DFT results

irarsite (IrAsS) (P213); HSE06, with r2SCAN's spin-orbit correction; theoretical absorber energy bandgap (E_g) in the photodiode: 2.34 eV
Na2ZnGeO4 (Pc); HSE06, with r2SCAN's spin-orbit correction; theoretical absorber energy bandgap (E_g) in the photodiode: 4.56 eV